Computed values

[r²SCAN] Sr2IrTeO6 in C2/m, no. 12: V/N = 13.2 Å³/atom
[r2SCAN with spin–orbit coupling] Ba3Se2S in P-3m1, electrons: thermoelectric power (TEP) at 300 K with doping of 1e+18 per cubic centimetre = -500 μV/K, thermoelectric power (TEP) at 300 K with doping of 1e+19 per cubic centimetre = -304 μV/K, thermoelectric power (TEP) at 300 K with doping of 1e+20 per cubic centimetre = -128 μV/K, thermoelectric power (TEP) at 300 K with doping of 1e+21 per cubic centimetre = -33 μV/K
[HSE12s] Cu2MoCl6 in R-3, no. 148, (0001) plane strained biaxially by +1.5%: magnetic moment per atom = 0.22 μB/atom
[r²SCAN] YTaFe4 in F-43m, no. 216: electronic density of states N(EF) with SO coupling = 0.61 per eV per atom, cohesion energy calculated with SO coupling = 4.95 eV per atom
[r2SCAN+rVV10] CuGaGeTe4 (101) in I-4, no. 82, top layer Te, then Ge: work function Φ = 5.36 eV
[HSE] SrHg2F8 in I422, no. 97: calculated minimum vertical gap between the valence and conduction bands = 2.37 eV, calculated Eg^SOC = 2.28 eV
[EAM (force field)] TiMoPtAl in Pmmm, no. 47 (remark: doubtful: it relaxed to a cell whose proportions differ from the given one's by over 8%): lowest ω_opt(Γ) (< 0 if imaginary) = 73.24 1/cm
[r2SCAN+rVV10] melt-quenched amorphous silicon boron lithium oxide (B/(Si+B+Li) = 0.45, Li/(Si+B+Li) = 0.05) (remark: a learned potential made the glass; the cells have voids): average B Born effective charge Z* = 2.24 e, average Li Born effective charge Z* = 1.07 e, average O Born effective charge Z* = -1.58 e, average Si Born effective charge Z* = 3.22 e